Nb3Rh2Pt (P4/mmm) was studied in r²SCAN (remark: metallic, and in good metals electrons carry most of the heat), where its κe at 300 K (Wiedemann–Franz, PBEsol) equals 41 W/m·K, its B/G equals 2.67, its longitudinal speed of sound equals 5.51 km/s, its transverse sound velocity equals 2.76 km/s, its average elastic wave velocity vm equals 3.09 km/s, its Debye temperature equals 367 K and its theoretical minimum κL equals 0.97 W/m·K.

Within r²SCAN, NdMnAsO (P4/nmm) is found to have an unsigned quadrupole coupling constant (QCC) of As of 27.3 MHz and an As NQR frequency ν_NQR (highest line) of 13.6 MHz.

Within r²SCAN, CrGa2 (P4/mmm) is found to have a hyperbolic bandwidth of 0.03 eV, a C* (CIE L*C*h) of 6, a L* colour parameter of 75, an a* of 0.00, a b* of -6 and a smallest principal plasma frequency ħω_p of 2.71 eV.

Within HSE06, F on O's site in K3(SeO4)F (I4/mcm) is found to have a (1+/0) level relative to the valence band maximum of 2.82 eV, a donor ionization energy (1+/0) of 3.39 eV, an acceptor ionization energy (0/1-) of 3.11 eV and a (0/1-) level's depth below the conduction band minimum of 3.10 eV.

PbZnTe2 (P3m1) was studied in PET-OMat-S (machine-learned potential), where its V/N equals 37 Å3/atom.

Cu3Ti2Ta2O12 (C2/m) was studied in r²SCAN, where its elastic constant C11 equals 370 GPa, its elastic constant C12 equals 118 GPa, its elastic constant C13 equals 195 GPa, its elastic constant C22 equals 457 GPa, its elastic constant C23 equals 132 GPa and its elastic constant C33 equals 385 GPa.

Within r2SCAN+SOC, electrons in YAgMo2O8 (C2/m) is found to have an absolute Seebeck coefficient S(T = 600 K) at doping level N = 1e+18 cm⁻³ of -745 μV K⁻¹, an absolute Seebeck coefficient S(T = 600 K) at doping level N = 1e+19 cm⁻³ of -547 μV K⁻¹, an absolute Seebeck coefficient S(T = 600 K) at doping level N = 1e+20 cm⁻³ of -350 μV K⁻¹ and an absolute Seebeck coefficient S(T = 600 K) at doping level N = 1e+21 cm⁻³ of -159 μV K⁻¹.

Within evGW0 from r2SCAN, tungsten dinitride (WN2) (P6422) is found to have a smallest direct gap from eigenvalue self-consistent GW0 of 1.83 eV.

Within r²SCAN, YSn3 (Amm2) is found to have a bare conduction-electron plasma energy Ep of 4.49 eV, a minimum Drude plasma frequency over polarization directions of 3.22 eV, a lowest volume plasmon energy Ep of 13.91 eV, a −ε1/ε2 at 633 nm of 0.45, an opaque-surface solar absorptance α_sol of 29 % and a daylight transmittance of a 10 nm film of 16 %.

YCuTe2 (P3m1) was studied in PBEsol, where its softest optical mode frequency at q = 0 (negative if unstable) equals 70.92 1/cm.

Within r²SCAN, Y4PdPS2 (P2/m) is found to have a worst-axis resistivity scaling figure of merit ρ0 × λ of 39.2 ×10⁻¹⁶ Ω m².

Al4AsS3 (I4/mmm) (+2.4% uniaxial strain along [001]) was studied in HSEsol, where its calculated VBM–CBM gap equals 0.0 eV.

Y6BiSb2Se3 (C2/m) was studied in r2SCAN+rVV10, where its N(EF) equals 0.39 per eV per atom.

Within HSE06+SOC, valence-band holes in Ca3Ta2O8 (C2/c) is found to have an absolute Seebeck coefficient S(T = 600 K) at doping level N = 1e+18 cm⁻³ of 757 μV K⁻¹, an absolute Seebeck coefficient S(T = 600 K) at doping level N = 1e+19 cm⁻³ of 558 μV K⁻¹, an absolute Seebeck coefficient S(T = 600 K) at doping level N = 1e+20 cm⁻³ of 359 μV K⁻¹ and an absolute Seebeck coefficient S(T = 600 K) at doping level N = 1e+21 cm⁻³ of 151 μV K⁻¹.

A defect pair of Zr at the Si position and an O vacancy in alpha-quartz silica (P3221) was studied in PBE0 (remark: Zr_Si–v_O(+2) may not be converged), where its pairing energy (> 0 is attractive) for (Zr_Si-V_O)^2+ formed from Zr_Si^0 + V_O^2+ equals 1.74 eV.

Within r²SCAN, Y4Co4In (C2/m) is found to have an elastic constant C44 of 36.3 GPa, an elastic constant C55 of 32.5 GPa, an elastic constant C66 of 42.7 GPa, an elastic constant C15 of 7.1 GPa, an elastic constant C25 of 4.4 GPa and an elastic constant C35 of -3.5 GPa.

Within HSE06, chalcopyrite AgGaS2 (I-42d) is found to have a total magnetic moment per atom of 0.0 Bohr magnetons per atom.

Within r²SCAN, MoCr2Rh5 (I4/mmm) is found to have a 400–700 nm absorption cross section per volume of a sphere in water in the small-particle limit of 9.2 μm²/μm³ and a 700–1350 nm absorption cross section per volume of a sphere in water in the small-particle limit of 2.3 μm²/μm³.

KNaLiVS4 (I-4) was studied in HSE06, where its calculated VBM–CBM gap equals 2.4 eV.

Within rVV10, ZrSnSe4 (P21/m) is found to have a K0 of 33 GPa.

CsBaCrF6 (Imma) was studied in r2SCAN+U, where its total magnetic moment per atom equals 0.3 Bohr magnetons per atom.

Within PBEsol, V substituting for Ta (14-fold site) in Ta6MnAl6 (R-3m) (1 in 24) (remark: not the ground state) is found to have a DOS within ~0.4 eV of EF of 0.679 states/eV per atom, a spin polarization around the Fermi energy of -6.59 %, a net spin magnetisation per cell of 8.082 μB and a largest single-site spin moment (m_max) of 1.790 μB.

Within SevenNet-0 (machine-learned potential), lead iron tantalate (Pb2FeTaO6) (P4/mmm) (remark: not the ground state; without LO-TO splitting) is found to have a maximum zone-center phonon frequency (no LO-TO splitting) of 650 1/cm.

Tl2PbCu2Br6 (C2/m) was studied in r2SCAN+rVV10, where its number of 6s electrons per thallium atom in filled states equals 2.0, its centroid of the occupied Tl 6s PDOS (E_VBM = 0) equals -4.67 eV, its number of 6p electrons per thallium atom in filled states equals 0.7, its number of 6s electrons per lead atom in filled states equals 2.0, its centroid of the occupied Pb 6s PDOS (E_VBM = 0) equals -7.52 eV and its number of 6p electrons per lead atom in filled states equals 1.4.